Crystal; Symmetry; Theory; Result
Sc5In2Bi2; Cmce; r2SCAN+rVV10; "mean Sc Bader volume 13.4 Å^3; mean In Bader volume 35.2 Å^3; mean Bi Bader volume 42.0 Å^3"
LaRhP; P213, No. 198; DFT-r2SCAN; "mean La Bader volume 22.0 Å^3; mean Rh Bader volume 21.6 Å^3; mean P Bader volume 19.0 Å^3"
Mg3Al2; P4132, No. 213; DFT-r2SCAN; "mean Mg Bader volume 8.9 Å^3; mean Al Bader volume 36.0 Å^3"
La2CoIn; P4/mmm; DFT-r2SCAN; "mean La Bader volume 24.7 Å^3; mean Co Bader volume 24.7 Å^3; mean In Bader volume 34.3 Å^3"
Bi3AsS6; Cmc21, No. 36; r2SCAN+rVV10; "mean Bi Bader volume 22.6 Å^3; mean As Bader volume 19.6 Å^3; mean S Bader volume 28.0 Å^3"
CsSrSbCl6; P312, No. 149; r2SCAN+rVV10; "mean Cs Bader volume 39.9 Å^3; mean Sr Bader volume 19.0 Å^3; mean Sb Bader volume 18.6 Å^3; mean Cl Bader volume 36.8 Å^3"
HoAgSn; P63mc, No. 186; DFT-r2SCAN; "mean Ho Bader volume 17.8 Å^3; mean Ag Bader volume 23.4 Å^3; mean Sn Bader volume 28.9 Å^3"
tetragonal Ta5Si3; -; DFT-r2SCAN; "mean Ta Bader volume 15.3 Å^3; mean Si Bader volume 16.5 Å^3"